At the mTASK level, tetragonal AlMoV4 (space group P4/mmm) (6 GPa) shows a D(E) averaged from about 0.2 eV below to about 0.2 eV above E_F of 0.698 states/eV per atom. At the r²SCAN level, Mg2CdZnS4 (space group I-42m) shows an axial strain ε_a (%) at a volume strain of 1% of 0.32 and a per cent change in c-axis length for a unit-cell volume change of 1 per cent of 0.37. According to PET-MAD-S 1.6 (machine-learned potential), tetragonal ordered CdSn0.5Ge0.5As2 (space group I-4) has a frequency of the lowest Γ-point optical mode (negative values denote imaginary frequencies) of 48.01 cm^-1. According to PBEsol, orthorhombic NiLa (space group Cmcm) ((001) biaxial strain, ε = +2%) has a calculated band gap of 0.00 eV. Measurements on unstrained NiLa (Cmcm) find a band gap of 0 eV (a metal, no gap).